Task: estimate the r²SCAN+rVV10 result for GdSbBr6 (space group C2).
Answer: total spin moment per formula unit 7.00 μB

Task: estimate the r²SCAN+rVV10 result for BeSbF5 (space group P-1, triclinic).
Answer: total spin moment per formula unit 0.00 μB

Task: estimate the r²SCAN+rVV10 result for Hg2In2Te (space group R-3m, rhombohedral).
Answer: total spin moment per formula unit 0.00 μB

Q: What does r2SCAN give for KCuFe2S4 (space group P2)?
A: The total spin moment per formula unit is 0.00 μB.

Q: What does PBEsol give for Fe5Pb (space group Cmmm) (remark: another spin order may be lower)?
A: The total spin moment per formula unit is 11.73 μB.

Task: estimate the r2SCAN result for GdTeF (space group P4/nmm, tetragonal) (remark: another spin order may be lower).
Answer: total spin moment per formula unit 7.00 μB

Q: What does r2SCAN give for Li4Lu3YO8 (space group P-4m2, tetragonal)?
A: The total spin moment per formula unit is 0.00 μB.

Task: estimate the r2SCAN result for Hf2ReB2 (space group P4/mbm).
Answer: total spin moment per formula unit 0.00 μB

Task: estimate the r2SCAN result for CsCrO2 (space group Pnma, orthorhombic).
Answer: total spin moment per formula unit 3.0 μB

Q: What does r2SCAN give for Nb3Mo3AlSi (space group R3, rhombohedral)?
A: The total spin moment per formula unit is 0.00 μB.

Q: What does r2SCAN give for BaSr2Np3N8 (space group R3m)?
A: The total spin moment per formula unit is 1.00 μB.

Task: estimate the BLYP result for Fe2Cu3 (space group I4/mmm, tetragonal) (remark: another spin order may be lower).
Answer: total spin moment per formula unit 5.34 μB

Q: What does r2SCAN give for RbPoO3 (space group Pm-3m, cubic)?
A: The total spin moment per formula unit is 0.00 μB.

Task: estimate the HSE06 result for Sr2ZrSn(BO3)4 (space group R-3, rhombohedral).
Answer: total spin moment per formula unit 0.00 μB

Task: estimate the HSE06+D3 result for C26H22O2N6S16 (space group P-1, triclinic).
Answer: total spin moment per formula unit 0.00 μB

Task: estimate the r²SCAN+U result for Cd5V3O(PO4)6 (space group C2/c, monoclinic).
Answer: total spin moment per formula unit 3.00 μB

Q: What does r²SCAN+rVV10 give for rhombohedral Sb2Te3?
A: The total spin moment per formula unit is 0.00 μB.

Q: What does r2SCAN give for ZrSnO4 (space group P2/c, monoclinic)?
A: The total spin moment per formula unit is 0.00 μB.

Q: What does r²SCAN+rVV10 give for K2MgZrS4 (space group P2/m, monoclinic)?
A: The total spin moment per formula unit is 0.00 μB.

Q: What does r2SCAN give for Y4Fe3IrSi4 (space group P-4m2)?
A: The total spin moment per formula unit is 0.46 μB.

Task: estimate the r²SCAN+U result for Cu3NbO4 (space group I23, cubic).
Answer: total spin moment per formula unit 0.00 μB

Task: estimate the vdW-DF-cx result for EuZnGeS4 (space group Fddd, orthorhombic) (remark: in its own antiferromagnetic order).
Answer: total spin moment per formula unit 0.00 μB

Task: estimate the HSE06 result for rutile VO2 (space group P42/mnm).
Answer: total spin moment per formula unit 1.00 μB

Q: What does HSEsol give for PbMg16Cd7Te8Se16 (space group Pm)?
A: The total spin moment per formula unit is 0.00 μB.